| crystal | functional | frequency shift per unit pressure of the highest Gamma-point phonon [cm⁻¹ per GPa] | Grüneisen parameter γ of the highest Γ-point mode | pressure slope dν/dP of the highest-wavenumber Raman band [cm⁻¹ per GPa] | lowest mode Grüneisen parameter among Γ-point phonons above 50 cm⁻¹ | bulk modulus under hydrostatic pressure [GPa] | ω_max(Γ) without LO-TO splitting [1/cm] |
|---|---|---|---|---|---|---|---|
| scheelite-type KTcO4 | r2SCAN | 4.02 | 0.11 | 3.57 | -0.19 | 25 | 950 |